First-principles data

Formula & Space group & Case & Functional & Result \\
\hline
Mg3S2Se & Immm & - & r²SCAN & wavenumber of the lowest-lying optical phonon at the Brillouin zone centre (negative if imaginary) 125.9 cm^-1; orientation-averaged phonon thermal conductivity at 300 K 6.458 W/(m K); isotopically pure lattice thermal conductivity κ$_{pure}$ at 300 K, averaged over x, y and z 6.605 W/(m K) \\
As$_2$In$_5$P$_2$Sb & Cm, #8 & - & r²SCAN & wavenumber of the lowest-lying optical phonon at the Brillouin zone centre (negative if imaginary) 42.21 cm^-1 \\
Nb$_2$PdSi$_2$ & Immm, #71 & - & HSE & wavenumber of the lowest-lying optical phonon at the Brillouin zone centre (negative if imaginary) 103.8 cm^-1 \\
Al$_2$InN$_3$ & I$\bar{4}$m2, #119 & - & PET-OMat-S (machine-learned potential) & wavenumber of the lowest-lying optical phonon at the Brillouin zone centre (negative if imaginary) 157.4 cm^-1; orientation-averaged phonon thermal conductivity at 300 K 82.08 W/(m K); lattice thermal conductivity κ$_⊥$ (normal to c) at 300 K 99.67 W/(m K); isotopically pure lattice thermal conductivity κ$_{pure}$ at 300 K, averaged over x, y and z 82.57 W/(m K) \\
IrTi$_5$ & P4/mmm, #123 & - & HSE & wavenumber of the lowest-lying optical phonon at the Brillouin zone centre (negative if imaginary) 113.2 cm^-1 \\
O$_4$SiSn & I$\bar{4}$, #82 & under an applied pressure of 2.5 GPa & GGA-PBEsol & wavenumber of the lowest-lying optical phonon at the Brillouin zone centre (negative if imaginary) 136.0 cm^-1 \\
AlB2-type chromium diboride & P6/mmm, #191 & +2.25% (11$\bar{2}$0) biaxial strain, out-of-plane dimension fixed & r²SCAN & wavenumber of the lowest-lying optical phonon at the Brillouin zone centre (negative if imaginary) 381.1 cm^-1 \\
AgCsO$_4$Os & I$\bar{4}$, #82 & - & r2SCAN+D3(BJ) & wavenumber of the lowest-lying optical phonon at the Brillouin zone centre (negative if imaginary) 51.93 cm^-1 \\
In$_3$SbTe$_4$Zn & P1, #1 & - & r²SCAN & wavenumber of the lowest-lying optical phonon at the Brillouin zone centre (negative if imaginary) 51.33 cm^-1 \\
beta-GaS & P63/mmc & - & rVV10 & wavenumber of the lowest-lying optical phonon at the Brillouin zone centre (negative if imaginary) 24.03 cm^-1 \\
MoTaV$_6$ & P4/mmm, #123 & - & PET-OMAD-S (machine-learned potential) & wavenumber of the lowest-lying optical phonon at the Brillouin zone centre (negative if imaginary) 104.2 cm^-1 \\
CdHg$_2$MgSe$_4$ & I$\bar{4}$2m, #121 & +1.6% uniaxial deformation along [100], cell otherwise fixed & HSE & wavenumber of the lowest-lying optical phonon at the Brillouin zone centre (negative if imaginary) 26.72 cm^-1 \\